Computed values

Calculations on LiSr4B3N6 (Im-3m, No. 229) with r2SCAN yield a unit cell volume of 412.7 Å³, a number of formula units Z of 2 and a volume per atom of 14.74 Å³.

With RPBE, we obtain for Be3Zn3Se3Te2S (P31m, No. 157) a unit cell volume of 269.8 Å³, a number of formula units Z of 1 and a volume per atom of 22.48 Å³.

With PET-OMAD-S (machine-learned potential), we obtain for CdAs (cadmium arsenide) (Pbca, No. 61) a unit cell volume of 372.9 Å³ and a number of formula units Z of 8.

With PET-OMat-S (machine-learned potential), we obtain for Ni3O2F4 (Pmn21, No. 31) (remark: not the ground state) a unit cell volume (18 atoms) of 201.8 Å³.

With r2SCAN, we obtain for SmIrSb (samarium iridium antimonide) (Pnma, No. 62) a unit cell volume (Z = 4) of 263.6 Å³.

With HSEsol, we obtain for AuScO2 (gold scandium oxide) (P63/mmc, No. 194) a unit cell volume of 107.6 Å³ and a number of formula units Z of 2.

With PBE, we obtain for Al3PAs2 (P3m1, No. 156) a unit cell volume of 271.9 Å³ and a number of atoms in the cell of 12.

Calculations on La3Cu3As4 (lanthanum copper arsenide) (C2/m, No. 12) with r²SCAN+rVV10 yield a unit cell volume of 440.0 Å³ and a number of formula units Z of 2.

With MS-B86bl, we obtain for SiC (P-4m2, No. 115) a unit cell volume of 84.83 Å³, a number of formula units Z of 4 and a volume per atom of 10.60 Å³.

Calculations on intermetallic LaPd8Au4 (I4/mmm, No. 139) with r2SCAN yield a unit cell volume of 456.8 Å³ and a number of formula units Z of 2.

With r²SCAN+rVV10, we obtain for Fe2OBr4 (C2/m, No. 12) a unit cell volume (14 atoms) of 399.4 Å³.

With HSE06, we obtain for Bi8In3Nb4SbO28 (P2/m) a unit cell volume of 618.2 Å³, a number of atoms in the cell of 44 and a volume per atom of 14.05 Å³.

Calculations on Ag2AuTeSe3Br (Cm, No. 8) with r2SCAN yield a unit cell volume of 450.2 Å³, a number of atoms in the cell of 16 and a volume per atom of 28.14 Å³.

With LDA, we obtain for PbSnS2 (R-3m) a unit cell volume (hexagonal axes, Z = 3) of 285.5 Å³ and a volume per atom of 23.79 Å³.

With optB88-vdW, we obtain for PbO (lead oxide) (F-43m, No. 216) a unit cell volume (Z = 4) of 184.1 Å³.

Calculations on La2ReO5 (lanthanum rhenium oxide) (I4/m, No. 87) with PBEsol yield a unit cell volume (Z = 4) of 471.0 Å³.